DFT results

## full-Heusler TaFe2Al
DFT (PBEsol) results
remark: without LO-TO splitting
ω_max(Γ): 346 cm⁻¹